At the r²SCAN + SOC level, electrons in YAgP2S6 [P-31c] shows a Seebeck coefficient α for a doping density of 1e+18/cm³ at 300 K of -670 uV/K, a Seebeck coefficient α for a doping density of 1e+19/cm³ at 300 K of -472 uV/K, a Seebeck coefficient α for a doping density of 1e+20/cm³ at 300 K of -272 uV/K and a Seebeck coefficient α for a doping density of 1e+21/cm³ at 300 K of -80 uV/K.
According to DFT (r2SCAN), the (10-11) surface of CdGeO3 ilmenite [R-3] (ending in O over Ge, from the bulk band edges) has a surface ionization potential (IP) of 8.1 eV.
At the DFT (r2SCAN) level, Sc$_6$Ir$_5$Ag [Immm] (remark: metallic, and in good metals electrons carry most of the heat) shows a K/G of 2.96, a longitudinal sound velocity of 4.64 km s⁻¹, a transverse sound velocity of 2.24 km s⁻¹, a Debye velocity of 2.52 km s⁻¹, a Debye temperature T$_D$ of 291 K and a minimum lattice thermal conductivity of 0.77 W/(m·K).
According to DFT (r2SCAN), Lu(SeO$_3$)Cl [Pnma] (T/K = 600) has a 50% quantile of the κ$_L$-weighted phonon frequency distribution for a 100 nm grain size of 47 1/cm and a 90% quantile of the κ$_L$-weighted phonon frequency distribution for a 100 nm grain size of 186 1/cm.
At the HSE12s level, the (100) surface of LiCaBi [Pnma] (3.8-Å-thick slab) shows a surface ionization potential (IP) of 3.2 eV.
According to DFT (r2SCAN), MoRh4Zn3 [P4/mmm] has a principal component of the electric field gradient at the molybdenum site of 1.11 ×10²¹ V/m², a η$_Q$(Mo) of 0.00, a Mo quadrupolar coupling constant C$_Q$ (absolute value) of 0.593 MHz, a highest-frequency Mo NQR line of 0.178 MHz, a principal component of the electric field gradient at the rhodium site of -4.24 ×10²¹ V/m² and a η$_Q$(Rh) of 0.94.
According to DFT (r2SCAN), LaMg$_2$Zn$_2$Sn$_2$ [R$\bar{3}$m] has a Fermi-level DOS projected onto La 5d orbitals (per eV per La atom) of 0.66, a Fermi-level DOS projected onto La 4f orbitals (per eV per La atom) of 0.14, a Fermi-level DOS projected onto Zn 3d orbitals (per eV per Zn atom) of 0.005, a Fermi-level DOS projected onto Sn 5s orbitals (per eV per Sn atom) of 0.020 and a Fermi-level DOS projected onto Sn 5p orbitals (per eV per Sn atom) of 0.11.
At the DFT (r2SCAN) level, Ti6AlC4 [Cmcm] shows a 44 component of the elastic stiffness tensor in Voigt notation of 102 GPa, a 55 component of the elastic stiffness tensor in Voigt notation of 162 GPa and a 66 component of the elastic stiffness tensor in Voigt notation of 172 GPa.